We ran r2SCAN meta-GGA on RbK₂PrV₂O₈ in No. 164 (remark: 4f moments left out) and found that its magnetic moment is 0.00 μB/formula unit.
We ran r2SCAN+rVV10 on RaBaCuScO₃Te in No. 129 and found that its magnetic moment is 0.00 μB/formula unit.
When Ta₅S₈ in No. 194 is calculated with r2SCAN meta-GGA, the magnetic moment is 1.21 μB/formula unit.
We ran r2SCAN+U on Sr₂Mn(PO₄)(P₂O₇) in No. 14 (remark: the magnetic order is undecided) and found that its magnetic moment is 4.00 μB/formula unit.